* calcium copper titanium hydride CaCuTiH6 [F-43m]: PET-OMat-S (machine-learned potential) unit cell volume (Z = 4) 395.2 Å³, volume per atom 10.98 Å³
* lead tin titanium oxide Pb2SnTiO6 [Pmm2]: DFT-PBE cell volume V (Z = 1) 148.9 Å³, volume per atom 14.89 Å³
* Nb3Mo4 intermetallic [C2/m]: DFT-PBE conventional cell volume 233.3 Å³, number of atoms in the cell 14
* Hf2MoPd [Cmmm]: hybrid DFT (HSE06) cell volume V (8 atoms) 145.3 Å³
* K8Na2In2OS7 [P1]: r2SCAN+rVV10 conventional cell volume 545.8 Å³, number of formula units Z 1, volume per atom 27.29 Å³
* platinum silver antimonide Pt12AgSb3 [P4/mmm]: DFT (r2SCAN) volume of the unit cell 262.9 Å³, number of formula units Z 1, volume per atom 16.43 Å³
* MnRhCoAl intermetallic [P-42m]: MACE-MPA-0 (machine-learned potential) cell volume V (Z = 4) 207.1 Å³, volume per atom 12.94 Å³
* lanthanum vanadium oxide LaV3O6 [Cmcm]: r2SCAN+U unit cell volume 515.2 Å³, number of formula units Z 4, volume per atom 12.88 Å³
* Co2Ir2NiAg [Amm2]: SevenNet-0 (machine-learned potential) unit-cell volume (12 atoms) 161.4 Å³, volume per atom 13.45 Å³
* francium lithium tantalum selenide Fr2LiTaSe4 [Fddd]: r2SCAN+rVV10 unit cell volume (64 atoms) 2268 Å³
* CaLa2Bi2 intermetallic [P4/mbm]: r2SCAN+rVV10 unit-cell volume (Z = 2) 337.7 Å³, volume per atom 33.77 Å³
* cesium lutetium selenide CsLu7Se11 [Cmce]: r2SCAN+D3 unit-cell volume (Z = 8) 4247 Å³
* TaW3TcO15 [P21]: DFT (r2SCAN) unit-cell volume (Z = 2) 574.4 Å³
* lithium cobalt aluminum oxide LiCo4AlO8 [F-43m]: DFT (r2SCAN) cell volume V 499.0 Å³, number of atoms in the cell 56
* Au5Ag intermetallic [Cmmm]: DFT (r2SCAN) cell volume (Z = 2) 209.7 Å³
* Ga7N2P5 [I-4m2]: PET-OMat-S (machine-learned potential) conventional cell volume (28 atoms) 502.1 Å³
* Ga2AlSbAs2 [Imm2]: DFT-PBE unit cell volume (Z = 2) 309.8 Å³
* Mg2Ag4Au3 [C2/m]: DFT (r2SCAN) cell volume 312.3 Å³, number of formula units Z 2
* Be2Ge2PBiAs2 [C2]: PBEsol+D3(BJ) cell volume (16 atoms) 321.6 Å³
* ZrNb3Fe intermetallic [R3m]: PET-OMat-S (machine-learned potential) cell volume V (hexagonal axes, 15 atoms) 260.5 Å³
* stannite Cu2ZnGeSe4 [I-42m]: PBE+D3 cell volume (Z = 2) 346.2 Å³
* C4H4N2 [P2_1/c]: r2SCAN+rVV10 unit-cell volume 379.6 Å³, number of atoms in the cell 40, volume per atom 9.490 Å³
* AgAl3 [P-6m2]: DFT (r2SCAN) unit-cell volume 65.27 Å³, number of atoms in the cell 4, volume per atom 16.32 Å³
* Na5CuO2Te [P4/mmm]: DFT (r2SCAN) conventional cell volume (Z = 1) 183.1 Å³, volume per atom 20.34 Å³
* C12H10N2O5Pb [Cc]: r2SCAN+rVV10 unit cell volume (120 atoms) 1274 Å³
* GdC2 [I4/mmm]: DFT (r2SCAN) unit cell volume (6 atoms) 86.88 Å³, volume per atom 14.48 Å³
* Cd4TeO3 [P-43m]: PET-OMat-S (machine-learned potential) cell volume V (Z = 1) 166.2 Å³
* ZrGaAl2 intermetallic [P4/mmm]: DFT-PBEsol cell volume V 66.95 Å³, number of atoms in the cell 4
* LiMnVCl6 [P312]: r2SCAN+U+rVV10 unit-cell volume 195.5 Å³, number of formula units Z 1
* beta1-Cu3Al [Fm-3m]: SevenNet-0 (machine-learned potential) cell volume 198.4 Å³, number of formula units Z 4
* lithium molybdenum selenide Li2MoSe4 [Fd-3m]: DFT-PBEsol volume of the unit cell (56 atoms) 1258 Å³
* monoclinic YNbO4: hybrid DFT (HSE06) unit cell volume 293.5 Å³, number of atoms in the cell 24